Calculated properties

When Sb3AsTe3 (R-3m) is calculated with r2SCAN+rVV10, the hull distance is 22 meV/atom, the crystal binding energy relative to isolated atoms is 2.78 eV per atom, the N(EF) is 0.04 per eV per atom, the bare electronic specific heat coefficient γ is 0.70 mJ/(mol K²), the theoretical density is 6.39 g/cm3 and the ΔEf with SOC is -0.066 eV per atom.

When RbSe6 (C2/c) is calculated with r2SCAN+rVV10, the hull distance is 20 meV/atom, the crystal binding energy relative to isolated atoms is 2.77 eV per atom, the N(EF) is 0.12 per eV per atom, the bare electronic specific heat coefficient γ is 1.96 mJ/(mol K²) and the theoretical density is 4.62 g/cm3.